Calculated properties

A small hole polaron in Sr3Si2As4 [C2/c] was studied in r2SCAN+rVV10 (remark: no self-trapped carrier was found), where its polaron binding energy equals 0.00 eV.
Interstitial Sc (Sc_i) in calcium ferrite-type SrSc2O4 was studied in DD-RSH-CAM, where its transition level ε(3+/2+) measured from the VBM equals 4.71 eV and its transition level ε(3+/2+) measured down from the CBM equals 1.83 eV.
Within DFT-r2SCAN, La2In3Si2 [C2/m] is found to have a bulk modulus B of 63 GPa.
CaIr2Ge2 [I4/mmm] was studied in DFT-r2SCAN, where its upper limit of the phonon spectrum equals 279 cm^-1, its phonon band center equals 169 cm^-1, its Debye temperature ΘD based on the mean phonon frequency ⟨ω⟩ equals 324 K, its width of the widest forbidden frequency range between phonon bands equals 45 cm^-1, its vibrational energy at 0 K equals 31.4 meV per atom and its specific heat capacity at constant volume cV (T = 298 K) equals 0.206 J g⁻¹ K⁻¹.